[MACE-MPA-0 (machine-learned potential)] tetragonal Cs2I5OTa (space group I4mm, #107): cell volume (18 atoms) = 884.1 Å³
[r2SCAN+D4] monoclinic antimony oxybromide (space group C2/m, #12): unit cell volume (24 atoms) = 588.2 Å³
[r2SCAN+rVV10] tetragonal BCo2SiY (space group I4mm, #107): unit cell volume = 127.5 Å³, number of atoms in the cell = 10
[r²SCAN] rhombohedral Cl2Li2Se2Sn (space group R-3m, #166): unit cell volume (hexagonal axes) = 509.2 Å³, number of atoms in the cell = 21
[MACE-MPA-0 (machine-learned potential)] tetragonal C4CoN4Se4Zn (space group I-4, #82): unit-cell volume (28 atoms) = 656.0 Å³
[GGA-PBEsol] B3 beryllium telluride: volume of the conventional unit cell (Z = 4) = 176.1 Å³
[r2SCAN+U] tetragonal CrF6Ti (space group I4/mmm, #139): volume of the unit cell (Z = 2) = 248.3 Å³, volume per atom = 15.52 Å³
[r²SCAN] monoclinic O7V2Y2 (space group C2/m, #12): volume of the conventional unit cell (22 atoms) = 316.6 Å³
[r2SCAN+rVV10] rhombohedral Mo3N2 (space group R-3m, #166): volume of the unit cell (hexagonal axes) = 167.1 Å³, number of atoms in the cell = 15
[SevenNet-l3i5 (machine-learned potential)] monoclinic HfS8Si3 (space group C2/m, #12): unit cell volume (24 atoms) = 459.2 Å³
[SCAN] Zn4AsTeSeI (space group I-4): unit cell volume (16 atoms) = 415.8 Å³
[r²SCAN] monoclinic O17Pb12 (space group P2/m, #10): cell volume = 1022 Å³, number of atoms in the cell = 58, volume per atom = 17.62 Å³
[r²SCAN] Ti4GaC2S (space group P-6m2): cell volume V = 104.5 Å³, number of formula units Z = 1
[GGA-PBEsol] trigonal AlAs2In5P4 (space group P3m1, #156): unit cell volume = 304.6 Å³, number of formula units Z = 1, volume per atom = 25.38 Å³
[GGA-PBEsol] rhombohedral Au5Ge (space group R32, #155): unit-cell volume (hexagonal axes) = 307.8 Å³, number of atoms in the cell = 18
[rev-vdW-DF2] rhombohedral Se3Ta2Te (space group R3m, #160): volume of the conventional unit cell (hexagonal axes) = 414.5 Å³, number of formula units Z = 3
[SevenNet-l3i5 (machine-learned potential)] tetragonal CaRhZn5 (space group P4/mmm, #123): volume of the unit cell = 133.1 Å³, number of formula units Z = 1
[r²SCAN] Y5ScC4 (space group C2/m): unit cell volume = 408.3 Å³, number of formula units Z = 2, volume per atom = 20.41 Å³
[r²SCAN] orthorhombic BeCdSe2 (space group Pna21, #33): unit cell volume (16 atoms) = 355.6 Å³
[r²SCAN] hexagonal HfMgS2 (space group P63/mmc, #194): volume of the conventional unit cell (8 atoms) = 137.2 Å³
[SevenNet-l3i5 (machine-learned potential)] rhombohedral HfN5Ti2Zr2 (space group R-3m, #166): unit cell volume (hexagonal axes) = 335.4 Å³, number of atoms in the cell = 30
[r²SCAN] tetragonal MoNb4W5 (space group P4/mmm, #123): unit cell volume (10 atoms) = 166.2 Å³
[r²SCAN] Tl3Au5S4 (space group R-3m): unit cell volume (hexagonal axes, 72 atoms) = 1950 Å³
[r2SCAN+rVV10] triclinic In31MoS8Se40 (space group P1, #1): unit cell volume = 2004 Å³, number of atoms in the cell = 80